Calculated properties

Formula & Functional & Remark & Exchange barrier [eV] & Solute's relaxation volume [Å³] & Attempt frequency [THz] & Log10 of the solute's D in cm²/s \\
\hline
solute Sb in host Cu (T = 415 °C, −0.8 GPa applied) & VASP (PBE) & positive pressure is hydrostatic tension & 0.445 & 12.3 & 3.14 & -12.60 \\